r2SCAN meta-GGA predicts that a Nb5C2(0 0 1) slab (C2/c) has an adsorption energy of whole H2O in r2SCAN of -1.03 eV.